{"formula": "Ba3CaO4", "sg": "Pm-3m, #221", "xc": "r2SCAN", "unit cell volume (8 atoms) [Å³]": 158.1, "volume per atom [Å³]": 19.76}
{"formula": "Ca2LaGa6", "sg": "P6/mmm", "xc": "r2SCAN", "unit cell volume (9 atoms) [Å³]": 209.8}
{"formula": "Re2Ta2W3", "sg": "Cm, #8", "xc": "PET-OMAD-S (machine-learned potential)", "conventional cell volume (14 atoms) [Å³]": 221.9}
{"formula": "δ-hafnium nitride", "xc": "AM05", "cell volume (8 atoms) [Å³]": 90.82}
{"formula": "GaCH3Te", "sg": "C2, #5", "xc": "r2SCAN+rVV10", "unit-cell volume (24 atoms) [Å³]": 377.5}
{"formula": "Be4CaCu2La2", "sg": "Cmmm, #65", "xc": "r2SCAN", "cell volume V (Z = 2) [Å³]": 349.6}
{"formula": "F4FrK", "sg": "C2/c, #15", "xc": "r2SCAN", "volume of the unit cell [Å³]": 626.9, "number of formula units Z": 4}
{"formula": "F2MoO4Ti", "sg": "P1, #1", "xc": "r2SCAN+rVV10", "conventional cell volume [Å³]": 101.3, "number of atoms in the cell": 8, "volume per atom [Å³]": 12.66}
{"formula": "BaO6SrTaZr", "sg": "P4/nmm, #129", "xc": "r2SCAN+D3(BJ)-ATM", "unit cell volume (20 atoms) [Å³]": 277.8, "volume per atom [Å³]": 13.89}
{"formula": "Cd2Cu2HgMgO6", "sg": "Cm, #8", "xc": "SevenNet-l3i5 (machine-learned potential)", "unit-cell volume (24 atoms) [Å³]": 346.9}
{"formula": "AsCuIn2Se2", "sg": "I-4m2, #119", "xc": "HISS", "volume of the conventional unit cell [Å³]": 307.2, "number of formula units Z": 2}
{"formula": "C7H7NO3", "sg": "P-1, #2", "xc": "r2SCAN+rVV10", "volume of the unit cell (36 atoms) [Å³]": 314.6, "volume per atom [Å³]": 8.740}